Computed values

According to r2SCAN, Ba₂Cu₂ZrS₅ (C2/m) has a hole mass (along b) of 0.44 m_e, a hole mass (at 13° from [10−1]) of 1.2 m_e and a hole mass (at 12° from [101]) of 1.6 m_e. At the r2SCAN level, La₂Ni₄AgSn₃ (P4̄m2) shows a field gradient Vzz (La) of -3.26 ×10²¹ V/m², a field gradient's asymmetry (La) of 0.43, a quadrupole coupling size (La) of 16.2 MHz, a highest NQR line (La) of 3.41 MHz, a field gradient Vzz (Ag) of 7.31 ×10²¹ V/m² and a field gradient's asymmetry (Ag) of 0.00. According to r2SCAN, La₄AuGeN (Cmcm) has an electrons per atom (filled shells, La 5d) of 1.9, a band centre from the Fermi level (filled shells, La 5d) of -1.96 eV, an electrons per atom (filled shells, La 4f) of 0.2, a band centre from the Fermi level (filled shells, La 4f) of -1.99 eV, an electrons per atom (filled shells, Au 5d) of 9.5 and a band centre from the Fermi level (filled shells, Au 5d) of -4.81 eV. At the r2SCAN level, TiV₄Mo₃ (P4/mmm) shows a states at the Fermi level of 0.96 per eV per atom. According to HSE06, an O-site vacancy (V_{O}) in HfO₂ (Pca2₁) (remark: shallow levels aren't counted) has a highest stable charge of 2 e and a lowest stable charge of -2 e. According to HSE06, LiBa₂UO₄N (Cmme) has a calculated least direct gap of 2.82 eV. At the r2SCAN with HSE06 band edges level, Ta substituting for Mo (Ta_{Mo}) in triclinic Ag₂Mo₂O₇ (site 2i at 0.24 0.73 0.04) shows a transition level above valence band (0/-1) of 0.97 eV and a transition level below conduction band (0/-1) of 2.11 eV. According to r2SCAN, fluorite-type NbH2 (Fm-3m) has an interband ε2 (0.5 eV) of 28, an interband ε2 (0.75 eV) of 18, an interband ε2 (1 eV) of 17, an interband ε2 (1.25 eV) of 17, an interband ε2 (1.5 eV) of 19 and an interband ε2 (2 eV) of 14. At the r2SCAN level, Sr₄Zn₃Si₅ (P6̄m2) shows an interband ε2 (0.5 eV) of 9.3, an interband ε2 (0.75 eV) of 5.8, an interband ε2 (1 eV) of 6.4, an interband ε2 (1.25 eV) of 17, an interband ε2 (1.5 eV) of 14 and an interband ε2 (2 eV) of 13. At the PBEsol+SOC level, La₃As₂Te (P3̄m1) shows a superconducting temperature at other mu star (0.10) of 0.00 K and a superconducting temperature at other mu star (0.16) of 0.00 K. At the r2SCAN level, SrCu9Al4 (I4/mcm) shows a formation energy of -0.25 eV/atom. At the r2SCAN shifted to the HSE06 gap+SOC level, Cs₄Rb₂BiSb (P6̄m2) shows a refractive index at long wavelengths of 2.76, an electronic permittivity of 7.61, a refractive index at 589 nm of 2.01, a birefringence at long wavelengths of 0.079, a birefringence at 589 nm of 0.138 and an onset of direct absorption at 1 per μm of 0.64 eV. At the r2SCAN with HSE06 band edges level, C on Sb's site in LaZnSbO (P4/nmm) (in the growth that favours it most) shows a formation energy with Fermi level at valence band top (charge 0) of 2.99 eV and a formation energy with Fermi level at valence band top (charge -1) of 3.00 eV. At the r2SCAN+rVV10 level, Cmcm Pd3Te2(110) on R-3m SrUO4(01-12) (remark: this method failed a lab check: work of separation) shows a work of separation of 0.79 J/m². According to r2SCAN+U, CrSbO₄ (Cmmm) has an energy above hull of 10 meV/atom, a density of 6.09 g/cm³ and a formation energy with spin-orbit coupling of -1.980 eV/atom. According to r2SCAN+U, Rb₂KV₂F₇ (I4/mmm) has a hole mass (in the ab plane) of 48 m_e. According to PET-OMAD-S (machine-learned potential), Au₈Zn₂Sn (C2/m) has a formation energy of -0.13 eV/atom. At the r2SCAN with HSE06 band edges level, Tm substituting for In (Tm_{In}) in CuInSiS₄ (I4̄) shows a zero phonon line (hole capture at charge -2) of 2.50 eV, a relaxation energy (hole capture at charge -2) of 0.50 eV, a mean phonon energy (hole capture at charge -2) of 30 meV, a lower bound on the Huang Rhys factor (hole capture at charge -2) of 17.0, a classical barrier to nonradiative capture (hole capture at charge -2) of 1.99 eV and an emission peak if radiative (hole capture at charge -2) of 2.00 eV. At the r2SCAN level, Zr₂Co₅ZnB₂ (P4/mbm) shows a formation energy of -0.40 eV/atom. According to r2SCAN, SrAu₆Zn (P4/mmm) has an interband ε2 (3 eV) of 6.6 and an interband ε2 (5 eV) of 4.7. At the r2SCAN level, Ca₅CdPb₃ (P6₃/mcm) shows a states at the Fermi level of 0.67 per eV per atom. According to HSE06, zinc-blende GaSb (F-43m) has a volume of 28.8 Å³/atom. At the r2SCAN+rVV10 with HSE06 band edges level, La substituting for Ba (La_{Ba}) in BaMg₅Bi₄ (P3̄m1) shows a transition level above valence band (+1/0) of 0.58 eV and a transition level below conduction band (+1/0) of 0.01 eV. According to r2SCAN+rVV10, a neutral Ni-site vacancy (V_{Ni}) in TaNiSi (P6̄2m) (27-atom cell, from the pure elements) has a formation energy of 2.26 eV.